Computed values

When barringerite (Fe<sub>2</sub>P) is calculated with r²SCAN, the magnetization μ_0M (r2SCAN) is 1.12 T, the anisotropy field μ0H_A (self-consistent r2SCAN) is 3.5 T and the self-consistent r2SCAN energy-product limit is 247 kJ/m³.
We ran r²SCAN on the Sr-Mn-Bi compound SrMnBi<sub>2</sub> (I4/mmm, #139) and found that its magnetization μ_0M (r2SCAN) is 0.00 T.
When orthorhombic Fe<sub>3</sub>B is calculated with r²SCAN, the magnetization μ_0M (r2SCAN) is 2.10 T.